Crystal & Symmetry & Case & Theory & Result \\
\hline
lithium calcium antimonide (LiCaSb) & F-43m, No. 216 & - & r2SCAN & density 3.13 g/cm³; energy above competing phases 113 meV/atom; cohesive energy 3.07 eV/atom \\
calcium nickel phosphide (CaNi2P2) & I4/mmm, No. 139 & lattice parameters set to LaNi2P2 values & PBE & calculated band gap 0.0 eV \\